Computed values

Calculations on TlCuZrTe3 (P21/m) with r2SCAN+rVV10 yield a ΔE_f of -0.67 eV per atom. Calculations on hexagonal Zr3CoNiPtAl3 (P-6) with DFT (r2SCAN) yield a Co spin moment magnitude (with SOC) of 0.74 μB. Calculations on C8H20N14Ni (P-1) with r2SCAN+rVV10 yield a fully spin-polarised energy range at the top of the valence band of 0.91 eV and an opposite-spin conduction band edge above the CBM of 0.01 eV. With r2SCAN+rVV10 with HSE06 band edges, we obtain for O-site S (SO) in monoclinic WO(P2O7) (C2/m) (site 4i at 0.01 0 0.76) (remark: further charges may be stable) a transition level ε(0/+4) measured down from the CBM of 2.27 eV. Calculations on trigonal Mg6PdAu2 (P-3m1) with DFT (r2SCAN) yield an unscreened free-electron (Drude) plasma energy of 6.89 eV, a minimum Drude plasma frequency over polarization directions of 6.38 eV, an energy of the lowest-lying plasmon of 10.24 eV, a localized surface plasmon resonance quality factor −ε_1/ε_2 at 633 nm of 0.93, a fraction of incident sunlight absorbed by an opaque specimen of 22 % and a visible light transmittance of a 10 nm film of 22 %. With DFT (r2SCAN), we obtain for a (100)-oriented surface of orthorhombic BaSr2Pd2 (Cmc21) (8.9 Å film) a theoretical band gap of 0.00 eV. With hybrid DFT (HSE06), we obtain for cubic CuGaCl4 (P-43n) a ΔE_f of -1.09 eV per atom. Calculations on tetragonal Y3MgRh2 (P4/mmm) with DFT (r2SCAN) yield an absorption cross section per unit volume of a small sphere in water from 400 to 700 nm of 23 μm²/μm³ and an absorption cross section per unit volume of a small sphere in water from 700 to 1350 nm of 8.0 μm²/μm³. With HSE06 + SOC, we obtain for p-type transport in rhombohedral Zn4Se3S (R3m) a thermopower at 900 K for a doping level of 1e+18 cm⁻³ of 628 uV/K, a thermopower at 900 K for a doping level of 1e+19 cm⁻³ of 431 uV/K, a thermopower at 900 K for a doping level of 1e+20 cm⁻³ of 245 uV/K and a thermopower at 900 K for a doping level of 1e+21 cm⁻³ of 112 uV/K. Calculations on SnSe5 (C2/m) with r2SCAN + SOC (remark: The undoped crystal's own electrons and holes change the coefficient by 10 μV/K or more up to 10¹⁸ per cm³ at 600 K and up to 10¹⁹ at 900 K, and the second set's often at heavier doping and lower temperature too. Those values, of which some even have their sign reversed, hang on the gap, and on giving electrons and holes the same relaxation time. r2SCAN usually makes a gap too narrow. HSE06 gives these bands a gap of 0.76 eV) yield a σ/τ at zero doping and T = 300 K of 0.00014 ×10¹⁸ per Ω m s, a σ/τ at zero doping and T = 600 K of 0.061 ×10¹⁸ per Ω m s and a σ/τ at zero doping and T = 900 K of 0.62 ×10¹⁸ per Ω m s. With DFT (r2SCAN), we obtain for tetragonal MgPd6Al (P4/mmm) an electronic DOS at the Fermi energy of 0.81 per eV per atom. With r2SCAN+rVV10, we obtain for a (40-1)-oriented surface of monoclinic SrAs2O4 (C2) (outermost layer As, subsurface O, O, O, As, Sr, O and As, from the bulk band edges) an E_vac − E_VBM of 6.22 eV.